At the DFT (r2SCAN) level, Mo2N [R-3m] shows an energy above the convex hull of 60 meV per atom, an atomisation energy per atom of 5.65 eV per atom, a total density of states (TDOS) at E_F of 0.53 per eV per atom, a Sommerfeld constant without mass enhancement of 3.78 mJ/(mol K²) and a ρ of 9.53 g/cm³. When Mo2N (cubic, Fm-3m) is measured, the density is 9.46 g/cm³ (298 K).
At the DFT (r2SCAN) level, orthorhombic Pr2Co2SiC [Immm, No. 71] shows an energy above the convex hull of 0.0 meV per atom, a total density of states (TDOS) at E_F of 0.38 per eV per atom, a Sommerfeld constant without mass enhancement of 5.40 mJ/(mol K²), a ρ of 6.74 g/cm³ and a total magnetic moment without the 4f contribution of 0.00 μB per formula unit.
According to DFT (r2SCAN), monoclinic Mg7Al3 [C2/m, No. 12] has an energy above the convex hull of 30 meV per atom, an atomisation energy per atom of 2.26 eV per atom, a total density of states (TDOS) at E_F of 0.36 per eV per atom, a Sommerfeld constant without mass enhancement of 8.6 mJ/(mol K²) and a ρ of 2.06 g/cm³.
At the DFT (r2SCAN) level, hexagonal Ba5GaAl5 [P-6m2, No. 187] shows an energy above the convex hull of 17 meV per atom, an atomisation energy per atom of 3.13 eV per atom, a total density of states (TDOS) at E_F of 0.49 per eV per atom, a Sommerfeld constant without mass enhancement of 12.8 mJ/(mol K²) and a ρ of 4.17 g/cm³.